Calculated properties

PBEsol predicts that monoclinic Co3Ni3Cu intermetallic (Cm) has a unit cell volume of 147.3 Å³, a number of atoms in the cell of 14 and a volume per atom of 10.52 Å³.

PBEsol gives orthorhombic Pt3Ti2CuAl6 intermetallic (Cmmm) a unit cell volume of 347.2 Å³, a number of atoms in the cell of 24 and a volume per atom of 14.47 Å³.

WC predicts that tetragonal Sn2FeNbO6 (tin iron niobium oxide) (P4/mmm) (remark: doubtful) has a unit cell volume (10 atoms) of 123.9 Å³ and a volume per atom of 12.39 Å³.

r2SCAN+D3(BJ) predicts that rhombohedral HfNbSnS6 (hafnium niobium tin sulfide) (R3) has a unit cell volume (hexagonal axes, Z = 3) of 598.4 Å³.